First-principles data

Q: What does r²SCAN give for Zn2PCl (I-42d)?
A: The Vzz at the Zn nucleus is -14.8 ×10²¹ V/m², the asymmetry parameter of the electric field gradient at Zn is 0.27, the magnitude of the Zn quadrupole coupling constant is 43.7 MHz, the highest Zn NQR frequency is 12.9 MHz, the Vzz at the P nucleus is 0.078 ×10²¹ V/m² and the asymmetry parameter of the electric field gradient at P is 0.00.

Q: What does r²SCAN give for Mg2AgGa2 (P4/mbm)?
A: The Vzz at the Ga nucleus is -1.62 ×10²¹ V/m², the asymmetry parameter of the electric field gradient at Ga is 0.26, the magnitude of the Ga quadrupole coupling constant is 6.71 MHz and the highest Ga NQR frequency is 3.40 MHz.

Q: What does r²SCAN give for Pd12Cu6In (R-3)?
A: The Vzz at the Cu nucleus is 0.71 ×10²¹ V/m², the asymmetry parameter of the electric field gradient at Cu is 0.77, the magnitude of the Cu quadrupole coupling constant is 3.77 MHz, the highest Cu NQR frequency is 2.06 MHz, the Vzz at the In nucleus is -0.34 ×10²¹ V/m² and the asymmetry parameter of the electric field gradient at In is 0.00.

Task: estimate the r²SCAN result for La2IrZnC (P4/mmm).
Answer: Vzz at the La nucleus -26.9 ×10²¹ V/m², asymmetry parameter of the electric field gradient at La 0.44, magnitude of the La quadrupole coupling constant 134 MHz, highest La NQR frequency 28.2 MHz, Vzz at the Zn nucleus -3.10 ×10²¹ V/m² and asymmetry parameter of the electric field gradient at Zn 0.00

Task: estimate the r²SCAN result for BaRh (Cmcm).
Answer: Vzz at the Ba nucleus 3.84 ×10²¹ V/m², asymmetry parameter of the electric field gradient at Ba 0.53, magnitude of the Ba quadrupole coupling constant 21.9 MHz, highest Ba NQR frequency 11.5 MHz, Vzz at the Rh nucleus 4.57 ×10²¹ V/m² and asymmetry parameter of the electric field gradient at Rh 0.58

Task: estimate the r²SCAN result for Sr2AgAu6Ga (C2/m).
Answer: Vzz at the Sr nucleus 0.98 ×10²¹ V/m², asymmetry parameter of the electric field gradient at Sr 0.17, magnitude of the Sr quadrupole coupling constant 7.23 MHz, highest Sr NQR frequency 1.20 MHz, Vzz at the Ag nucleus -12.5 ×10²¹ V/m² and asymmetry parameter of the electric field gradient at Ag 0.38

Q: What does r2SCAN+rVV10 give for C11H15Cl2N2O3Re (P21)?
A: The Vzz at the Re nucleus is 20.2 ×10²¹ V/m², the asymmetry parameter of the electric field gradient at Re is 0.22, the magnitude of the Re quadrupole coupling constant is 945 MHz and the highest Re NQR frequency is 281 MHz.

Q: What does r²SCAN give for PbPa2F11 (Ibam)?
A: The Vzz at the Pb nucleus is 5.44 ×10²¹ V/m² and the asymmetry parameter of the electric field gradient at Pb is 0.55.

Task: estimate the r²SCAN result for Ca2YPd2 (P4/mbm).
Answer: Vzz at the Ca nucleus 1.58 ×10²¹ V/m², asymmetry parameter of the electric field gradient at Ca 0.99, magnitude of the Ca quadrupole coupling constant 1.56 MHz, highest Ca NQR frequency 0.299 MHz, Vzz at the Y nucleus 5.11 ×10²¹ V/m² and asymmetry parameter of the electric field gradient at Y 0.00

Q: What does r²SCAN give for Sc5Cu2Al4 (Pbam)?
A: The Vzz at the Cu nucleus is 3.42 ×10²¹ V/m², the asymmetry parameter of the electric field gradient at Cu is 0.46, the magnitude of the Cu quadrupole coupling constant is 18.2 MHz and the highest Cu NQR frequency is 9.41 MHz.

Q: What does r²SCAN give for Pt4Cu3Ge (I4/mmm)?
A: The Vzz at the Ge nucleus is -2.45 ×10²¹ V/m², the asymmetry parameter of the electric field gradient at Ge is 0.00, the magnitude of the Ge quadrupole coupling constant is 11.6 MHz and the highest Ge NQR frequency is 1.94 MHz.

Task: estimate the r²SCAN result for Er4Rh7Sb6 (Im-3m).
Answer: Vzz at the Sb nucleus 8.84 ×10²¹ V/m², asymmetry parameter of the electric field gradient at Sb 0.00, magnitude of the Sb quadrupole coupling constant 116 MHz and highest Sb NQR frequency 34.8 MHz

Q: What does r²SCAN give for Ca3Pd2Sb3 (Cmcm)?
A: The Vzz at the Pd nucleus is 4.12 ×10²¹ V/m², the asymmetry parameter of the electric field gradient at Pd is 0.82, the magnitude of the Pd quadrupole coupling constant is 65.7 MHz and the highest Pd NQR frequency is 17.9 MHz.

Task: estimate the r2SCAN+U result for Fe2ZrF8 (C2/m).
Answer: Vzz at the Fe nucleus 16.4 ×10²¹ V/m², asymmetry parameter of the electric field gradient at Fe 0.19, Vzz at the Zr nucleus 7.76 ×10²¹ V/m², asymmetry parameter of the electric field gradient at Zr 0.22, magnitude of the Zr quadrupole coupling constant 33.0 MHz and highest Zr NQR frequency 9.81 MHz

Task: estimate the r²SCAN result for Sr2AgZn4Sn3 (P-4m2).
Answer: Vzz at the Sr nucleus -2.24 ×10²¹ V/m², asymmetry parameter of the electric field gradient at Sr 0.88, magnitude of the Sr quadrupole coupling constant 16.5 MHz, highest Sr NQR frequency 2.57 MHz, Vzz at the Ag nucleus -2.37 ×10²¹ V/m² and asymmetry parameter of the electric field gradient at Ag 0.00

Task: estimate the r²SCAN result for La4MgAgZn2 (R-3m).
Answer: Vzz at the Zn nucleus 0.28 ×10²¹ V/m², asymmetry parameter of the electric field gradient at Zn 0.00, magnitude of the Zn quadrupole coupling constant 0.813 MHz and highest Zn NQR frequency 0.244 MHz